compound & symmetry & theory & remark & result \\
\hline
IrGeSe4 & P-1, #2 & rVV10 & - & cell volume (6 atoms) 137.0 Å³; volume per atom 22.84 Å³ \\
Ba4Zn2N2SbAs & Pm & DFT (r2SCAN) & - & cell volume (Z = 1) 275.1 Å³ \\
Al5Ge3 & P1, #1 & HISS+SOC & doubtful: it relaxed to a cell whose proportions differ from the given one's by over 8% & cell volume (8 atoms) 165.5 Å³ \\
NiFeMn & P3m1, #156 & MACE-MPA-0 (machine-learned potential) & - & cell volume 33.39 Å³; number of formula units Z 1; volume per atom 11.13 Å³ \\